* BaInSn4 in F-43m, no. 216: r²SCAN mean Bader charge (Ba) 1.21 e, mean Bader charge (In) 0.11 e, mean Bader charge (Sn) -0.33 e
* gamma-gallium selenide: r2SCAN+rVV10 percent change of axes for 1 percent of volume (a) 0.14, percent change of axes for 1 percent of volume (c) 0.73